First-principles data

Co₁₃Y₃B₂ [#191]
functional: DFT (r2SCAN)
E above hull: 52 meV per atom
cohesive energy: 4.95 eV per atom
DOS at the Fermi level: 0.91 per eV per atom
bare electronic specific heat coefficient γ: 38.5 mJ/(mol K²)
mass density: 7.60 g/cm3

ScAgZnSn [Pmmm]
functional: DFT (r2SCAN)
E above hull: 66 meV per atom
cohesive energy: 3.23 eV per atom
DOS at the Fermi level: 0.48 per eV per atom
bare electronic specific heat coefficient γ: 4.48 mJ/(mol K²)
mass density: 7.29 g/cm3
DFT+SOC formation energy: -0.325 eV per atom